Simulation summary

We ran DFT-r2SCAN on Li2Nb4O11 (C2/c) and found that its CBM effective mass is 1.40 m0.

We ran vdW-DF3-opt2 on the (001) surface of TiSe2 (Fd-3m) (7.5 Å film) and found that its surface energy per unit area is 0.55 J/m^2.

When ZrRh4Pt7 (P-1) is calculated with DFT-r2SCAN, the electronic density of states N(EF) with SO coupling is 1.18 per eV per atom and the cohesion energy calculated with SO coupling is 5.55 eV per atom.

When ThRh3 (Pm-3m) is calculated with r²SCANh, the total magnetic moment per atom is 0.00 μB per atom.

When Rh2In2Sn (P-3m1) (ε_biax = +3% in the (0001) plane, all other strains zero) is calculated with DFT-r2SCAN, the lowest Γ-point phonon frequency excluding acoustic modes (imaginary reported as negative) is 89.16 cm^-1.

We ran r²SCAN+rVV10 on CsBi2CuS4 (Cmc2_1) and found that its calculated Eg (nonpolar reference) is 0.61 eV.

When Pb3O2(CO3) (Pnma) is calculated with DFT-HSE06, the calculated smallest valence-to-conduction band separation at the same k-point is 3.57 eV, the calculated band gap with SOC is 3.35 eV and the calculated SOC-corrected minimum direct gap is 3.45 eV.

We ran DFT-HSE06 on YBi3O4Se2 (Amm2) and found that its calculated E_gap is 2.16 eV.

When Sr2YOsO6 (P21/c) (at 300 K) is calculated with DFT-r2SCAN, the frequency ω at which the normalized cumulative κL of 100 nm grains reaches 50% is 68 cm^-1 and the frequency ω at which the normalized cumulative κL of 100 nm grains reaches 90% is 196 cm^-1.

We ran DFT-r2SCAN on Sr2Pt6SiAs (R-3m) and found that its intensity reflection coefficient at 450 nm is 48 %, its intensity reflection coefficient at 550 nm is 47 %, its intensity reflection coefficient at 633 nm is 49 % and its intensity reflection coefficient at 650 nm is 49 %.

We ran DFT-r2SCAN on Sr2LaPt4Ga3 (P-4m2) and found that its absolute value of the nuclear quadrupole coupling constant of lanthanum is 95.7 MHz and its frequency of the uppermost La NQR line is 20.5 MHz.

When AgPt2Se4 (P2/m) is calculated with DFT-r2SCAN, the second-order elastic constant C46 is -7.0 GPa.

We ran DFT-r2SCAN on Sc2RhGa (P4/mmm) and found that its main component Vzz of the EFG tensor at Ga is -0.05 ×10²¹ V/m², its asymmetry parameter of the electric field gradient at Ga is 0.00, its absolute value of the nuclear quadrupole coupling constant of gallium is 0.212 MHz and its frequency of the uppermost Ga NQR line is 0.106 MHz.

When Pd3AgAu3 (P6_3/m) is calculated with DFT-r2SCAN, the imaginary part of the dielectric constant due to interband transitions at 0.5 eV is 75, the imaginary part of the dielectric constant due to interband transitions at 0.75 eV is 47, the imaginary part of the dielectric constant due to interband transitions at 1 eV is 33, the imaginary part of the dielectric constant due to interband transitions at 1.25 eV is 27, the imaginary part of the dielectric constant due to interband transitions at 1.5 eV is 24 and the imaginary part of the dielectric constant due to interband transitions at 2 eV is 18.

We ran r²SCAN shifted to the HSE06 gap on Sr2AgNpO6 (C2/m) and found that its refractive index at 589 nm nearly normal to the bc plane is 2.15, its refractive index for 589 nm light polarised parallel to the b-axis is 2.57 and its principal refractive index at 589 nm (axis inclined 3° to c) is 2.65.

When an Al-on-Mg substitution in Li2MgSi (P-43m) (3c lattice site at (0, 0.5, 0.5) in reduced coordinates) is calculated with DD-RSH-CAM, the E(+1/0) - E_VBM is 0.43 eV and the E_CBM - E(+1/0) is 0.02 eV.

When Cu4Si (I4/m) is calculated with DFT-PBEsol, the lowest Γ-point phonon frequency excluding acoustic modes (imaginary reported as negative) is 132.2 cm^-1.

When pyrite-type GeN2 (+1% (001) biaxial strain) is calculated with DFT-HSE06, the calculated E_gap is 3.63 eV.

We ran r²SCAN+U on CuCo(PO4)2 (P2_1/m) and found that its number of 3d electrons per copper atom in filled states is 9.1, its DOS-weighted average of E − E_VBM over occupied Cu 3d states is -3.91 eV, its number of 3d electrons per cobalt atom in filled states is 6.8, its DOS-weighted average of E − E_VBM over occupied Co 3d states is -4.66 eV, its number of 3p electrons per phosphorus atom in filled states is 1.0 and its DOS-weighted average of E − E_VBM over occupied P 3p states is -5.13 eV.

When InGa12AlN14 (R3) is calculated with strained cells' levels (r²SCAN, without spin-orbit coupling), the deformation potential constant for holes is 2.1 eV.

When PtCu3 (Pm-3m) is calculated with DFT-PBE, the V/N is 12.9 Å3/atom.

We ran DFT-r2SCAN on CaNiCuGa2 (I-4m2) and found that its main component Vzz of the EFG tensor at Ca is -0.86 ×10²¹ V/m², its asymmetry parameter of the electric field gradient at Ca is 0.00, its absolute value of the nuclear quadrupole coupling constant of calcium is 0.847 MHz, its frequency of the uppermost Ca NQR line is 0.181 MHz, its main component Vzz of the EFG tensor at Ni is -0.40 ×10²¹ V/m² and its asymmetry parameter of the electric field gradient at Ni is 0.00.

We ran DFT-r2SCAN on TiIn2 (P4/mmm) and found that its V/N is 21.9 Å3/atom.

We ran DFT-r2SCAN on rock-salt CdS (Fm-3m) and found that its shear elastic modulus is 39 GPa and its modulus of elasticity is 100 GPa. Experimentally, CdS (P63mc) has a Young's modulus of 45 GPa. Experimentally, CdS (hexagonal, P63mc) has a shear modulus of 15 GPa (293 K, polycrystal average from single-crystal data).

We ran DFT-r2SCAN on the (1 0 -2) face of Na3AlS3 (P2_1/c) (outermost layer Na, subsurface Na and 2 S, from the bulk band edges) and found that its surface electron affinity is 0.73 eV.

When La2NbAsO8 (I-4m2) (-1% (100) biaxial strain) is calculated with revM11, the calculated minimum vertical band gap is 11.84 eV.

We ran r²SCAN+rVV10 on Bi2Te2Se (P2_1/m) and found that its nearest-neighbour bond length d(Bi–Se) is 2.82 Å and its nearest-neighbour bond length d(Bi–Te) is 3.02 Å.

We ran PET-OMat-S (machine-learned potential) on Pt2NiCu3 (C2/m) (remark: without LO-TO splitting) and found that its ω_max(Γ) is 247 cm^-1.

When Mg4SiGe3N8 (P-4) is calculated with PET-OMAD-S (machine-learned potential), the single-crystal elastic constant C44 is 132.2 GPa, the Poisson's ratio from the Hill-averaged bulk and shear moduli is 0.285, the longitudinal sound speed in the polycrystalline material is 7.976 km s⁻¹, the transverse wave speed cT in a polycrystalline solid is 4.377 km s⁻¹ and the Debye temperature from elastic wave velocities is 643.8 K.

When Cs3VBr7 (P4/mbm) is calculated with r²SCAN+U+rVV10 shifted to the HSE06 gap, the calculated absorption onset relative to the band gap is 0.32 eV, the threshold energy for direct absorption of 10 per micrometer is 2.04 eV, the α_dir(589 nm) is 13 per μm and the maximum theoretical PV efficiency for a 0.5-micrometer-thick absorber (direct absorption only) is 24.5 %.

We ran HSE06+D3 on C11H15BF2 (P-1) and found that its calculated smallest valence-to-conduction band separation at the same k-point is 4.48 eV, its mass per unit volume is 1.31 g cm⁻³ and its energy relative to competing phases is 70 meV/atom.

We ran DFT-r2SCAN on YAsS (I4/mmm) and found that its Y 4d projected DOS at the Fermi level (states/eV per Y atom) is 0.017, its As 4s projected DOS at the Fermi level (states/eV per As atom) is 0.027, its As 4p projected DOS at the Fermi level (states/eV per As atom) is 0.19 and its S 3p projected DOS at the Fermi level (states/eV per S atom) is 0.010.